Computed values

r2SCAN meta-GGA gives orthorhombic Ga5Cu3Sr2 [Ibam, #72] an average Bader charge of Sr of 1.36 e, an average Bader charge of Cu of -0.49 e and an average Bader charge of Ga of -0.25 e.
r2SCAN meta-GGA gives trigonal K2PtP2O8 [P-3, #147] an average Bader charge of K of 0.88 e, an average Bader charge of Pt of 1.85 e, an average Bader charge of P of 3.85 e and an average Bader charge of O of -1.41 e.